Simulation summary

TM run on CuS (P3m1) finished: average DOS within approximately ±0.4 eV of the Fermi level = 0.802 states/eV per atom
r2SCAN run on Ti2IrRhNi2Al2 (P-4m2), point defect Nb_{Ti}, substitution level 1/8 finished: average DOS within approximately ±0.4 eV of the Fermi level = 0.777 states/eV per atom